monoclinic scandium cobalt hydride Sc<sub>6</sub>Co<sub>2</sub>H in P2<sub>1</sub>/c by r²SCAN → unit-cell volume (18 atoms) 322.6 Å³
tetragonal MnGe<sub>4</sub>S<sub>5</sub> in I4 by r²SCAN (remark: not the ground state) → unit cell volume 414.5 Å³, number of atoms in the cell 20, volume per atom 20.72 Å³
cubic perovskite NbSrO<sub>3</sub> by GGA-PBEsol → cell volume 64.89 Å³, number of formula units Z 1, volume per atom 12.98 Å³
spinel MoNa<sub>2</sub>O<sub>4</sub> by AM05 → conventional cell volume (56 atoms) 772.6 Å³, volume per atom 13.80 Å³
zircon-type VTbO<sub>4</sub> by revTPSS → conventional cell volume (24 atoms) 325.0 Å³, volume per atom 13.54 Å³
rhombohedral actinium phosphide AcP in R-3m by r²SCAN → unit-cell volume (hexagonal axes, 54 atoms) 1703 Å³
monoclinic cesium plutonium hafnium telluride Cs<sub>3</sub>Pu<sub>2</sub>HfTe<sub>6</sub> in C2/m by r²SCAN+rVV10 → unit cell volume 934.1 Å³, number of atoms in the cell 24
tetragonal InAgKCsCl<sub>6</sub> in P4/nmm by GGA-PBEsol → cell volume (Z = 2) 548.9 Å³, volume per atom 27.45 Å³
InNbCS in R3m by r²SCAN → conventional cell volume (hexagonal axes, Z = 3) 219.4 Å³, volume per atom 18.28 Å³
tetragonal chromium titanium oxide CrTiO<sub>4</sub> in I4<sub>1</sub>md by r²SCAN+U → unit-cell volume 239.3 Å³, number of atoms in the cell 24
orthorhombic GeTiO<sub>4</sub> in Cmmm by GGA-PBE → conventional cell volume (12 atoms) 122.8 Å³, volume per atom 10.24 Å³
triclinic CoS<sub>2</sub>O<sub>7</sub> in P-1 by GGA-PBEsol → unit cell volume 262.8 Å³, number of formula units Z 2, volume per atom 13.14 Å³
orthorhombic intermetallic HfIrPtCu in Pmmm by r²SCAN → cell volume 60.44 Å³, number of atoms in the cell 4
orthorhombic perovskite TaNaO<sub>3</sub> in Pnma by SevenNet-0 (machine-learned potential) → volume of the unit cell 242.9 Å³, number of atoms in the cell 20, volume per atom 12.15 Å³
zinc oxide ZnO by PET-OMAD-S (machine-learned potential) → conventional cell volume (Z = 2) 47.24 Å³
trigonal lanthanum yttrium oxide LaYO<sub>3</sub> in P-3m1 by r²SCAN → cell volume V 149.7 Å³, number of atoms in the cell 10
Cu2Co3Ni3 in P4mm by EAM (force field) → volume of the conventional unit cell (8 atoms) 89.62 Å³
In4Ga2P3As3 in Pmm2 by r²SCAN → unit cell volume 301.6 Å³, number of atoms in the cell 12
monoclinic hafnium zirconium selenide HfZr<sub>2</sub>Se<sub>6</sub> in C2/m by PBE+D3(BJ) → cell volume V (Z = 2) 437.9 Å³
FeCdGe2As4 in I-4 by MACE-MPA-0 (machine-learned potential) → unit cell volume 382.8 Å³, number of atoms in the cell 16, volume per atom 23.92 Å³
monoclinic intermetallic TiNb<sub>11</sub> in P2/m by GGA-PBEsol → cell volume V (Z = 1) 209.1 Å³, volume per atom 17.42 Å³
FePd4Mn4 in C2/m by r²SCAN (remark: not the ground state; doubtful: it relaxed to a cell whose proportions differ from the given one's by over 8%) → cell volume 269.2 Å³, number of formula units Z 2
MgLu2B6 in P6/mmm by r²SCAN+SOC → conventional cell volume (Z = 1) 95.73 Å³
monoclinic gallium titanium oxide Ga<sub>2</sub>TiO<sub>5</sub> in C2/c by r²SCAN → volume of the unit cell 323.8 Å³, number of atoms in the cell 32, volume per atom 10.12 Å³
orthorhombic YCa<sub>3</sub>NP<sub>2</sub> in Immm by MACE-MPA-0+D3(BJ) (machine-learned potential) → cell volume (14 atoms) 301.7 Å³
CsLaZr2O6 in Amm2 by GGA-PBE → volume of the unit cell (Z = 2) 299.5 Å³
MnP-type VAs by GGA-PBEsol → unit cell volume (Z = 4) 118.0 Å³
half-Heusler NiHoSb by BLYP → unit cell volume 267.8 Å³, number of atoms in the cell 12, volume per atom 22.32 Å³
monoclinic lead protactinium vanadium oxide Pb<sub>2</sub>PaVO<sub>6</sub> in P2<sub>1</sub>/c by r²SCAN → unit cell volume 285.4 Å³, number of atoms in the cell 20
tetragonal manganese palladium sulfide MnPd<sub>5</sub>S in P4/mmm by r²SCAN → volume of the conventional unit cell (Z = 1) 106.3 Å³, volume per atom 15.18 Å³
BeZn2S3 in P3m1 by HSE06 → volume of the conventional unit cell (Z = 1) 107.5 Å³
Sr2CaI6 in C2/m by rVV10 → cell volume (18 atoms) 781.6 Å³